We ran r2SCAN+rVV10 on Cd1 Li1 Mg1 Pt1 [F4̄3m] and found that its density is 8.82 g/cc, its energy above the convex hull of competing phases is 91 meV/atom, its cohesive energy (E_coh) is 3.19 eV per atom and its Fermi-level density of states is 0.29 per eV per atom.